First-principles data

According to r²SCAN, ZnAl2(SeO3)4 (space group Pc) has a cell volume V (38 atoms) of 494.0 Å³.
According to SevenNet-0+D3(BJ) (machine-learned potential), Sn3S4Se2 (space group C2/m) has a cell volume V (Z = 2) of 425.7 Å³ and a volume per atom of 23.65 Å³.
According to PBE, B2NAs (space group Cm) has a volume of the conventional unit cell (8 atoms) of 87.29 Å³ and a volume per atom of 10.91 Å³.
At the HSE06 level, SrAs2O6 (space group P-31m) shows a cell volume of 111.6 Å³ and a number of formula units Z of 1.
According to r2SCAN+rVV10+SOC, YBiSe2F2 (space group Pm) has a unit cell volume (6 atoms) of 122.7 Å³.
According to r²SCAN, ordered Ca2Ge0.5Si0.5 (space group P2_1/m) has a cell volume (12 atoms) of 331.9 Å³.
At the HSE06 level, MnZnGa (space group P4/nmm) (remark: doubtful) shows a cell volume V (6 atoms) of 101.4 Å³.
At the PBEsol level, spinel Co3S4 shows a unit cell volume of 765.9 Å³ and a number of atoms in the cell of 56.
According to r2SCAN+rVV10, tetragonal YC2 (space group I4/mmm) has a cell volume V of 82.80 Å³ and a number of atoms in the cell of 6.
At the PET-OMat-S (machine-learned potential) level, Cu3CS (space group Amm2) shows a unit-cell volume of 122.3 Å³, a number of atoms in the cell of 10 and a volume per atom of 12.23 Å³.
At the LDA level, Co2AlGa (space group Fm-3m) shows a cell volume V (16 atoms) of 177.9 Å³.
At the LDA level, Cs2LiGaH5F (space group Cm) shows a volume of the unit cell of 297.6 Å³ and a number of formula units Z of 2.
At the optB86b-vdW level, YI3 (space group Cmcm) shows a unit-cell volume (Z = 4) of 571.7 Å³.
At the r2SCAN+rVV10 level, C14H38N4NiO10 (space group P-1) shows a unit cell volume (67 atoms) of 519.9 Å³.
According to PBE, HfNbMo2C2 (space group P3m1) has a unit cell volume (Z = 1) of 83.00 Å³.
At the PBE level, VReTcP (space group I-4) shows a volume of the conventional unit cell (Z = 8) of 431.7 Å³ and a volume per atom of 13.49 Å³.
According to r²SCAN, Au2HfAl (space group Fm-3m) has a unit-cell volume (16 atoms) of 282.7 Å³.
At the r2SCAN+SOC level, AgAl5 (space group Pmmm) shows a volume of the unit cell of 97.29 Å³, a number of atoms in the cell of 6 and a volume per atom of 16.22 Å³.
According to PET-OMat-S (machine-learned potential), MgLaZnIn2 (space group I-4m2) has a unit cell volume (10 atoms) of 251.9 Å³.
At the AM05 level, GaInO3 (space group R3c) shows a unit-cell volume (hexagonal axes, 30 atoms) of 337.5 Å³ and a volume per atom of 11.25 Å³.
According to r²SCAN, CmFeB (space group P4/nmm) has a unit-cell volume (6 atoms) of 96.72 Å³.
According to BLYP, YNi2Ge (space group R-3m) has a unit cell volume (hexagonal axes, 12 atoms) of 211.2 Å³.
At the r2SCAN+U level, CuMnCrO4 (space group P2/m) shows a unit-cell volume of 84.00 Å³, a number of atoms in the cell of 7 and a volume per atom of 12.00 Å³.
At the PET-OMAD-S (machine-learned potential) level, Hf3IrAu2Al3 (space group P-62m) shows a cell volume V (Z = 1) of 157.6 Å³.
According to PET-MAD-S 1.6 (machine-learned potential), alpha-NaFeO2-type SrHfN2 has a conventional cell volume (hexagonal axes) of 169.8 Å³ and a number of formula units Z of 3.
According to PBE, Ru2Co3Si10 (space group R-3m) has a unit cell volume (hexagonal axes, 45 atoms) of 618.5 Å³ and a volume per atom of 13.75 Å³.
At the HSE06 level, ordered Mg0.4Cd0.4Zn0.2S0.6Se0.4 (space group Cm) shows a unit-cell volume (20 atoms) of 490.0 Å³.
According to PET-OMat-S (machine-learned potential), CrCoP (space group Pnma) has a unit cell volume (Z = 4) of 134.0 Å³ and a volume per atom of 11.17 Å³.
At the SevenNet-l3i5 (machine-learned potential) level, KScSn2O6 (space group Amm2) shows a unit cell volume (Z = 2) of 274.8 Å³ and a volume per atom of 13.74 Å³.
According to PBEsol, B1 InP has a unit cell volume (8 atoms) of 162.6 Å³.
According to HISS, Ta5Cu (space group Cmmm) has a unit cell volume of 205.7 Å³, a number of formula units Z of 2 and a volume per atom of 17.14 Å³.
At the PBEsol level, Zr4TiC4 (space group I4/m) shows a unit cell volume of 244.9 Å³ and a number of formula units Z of 2.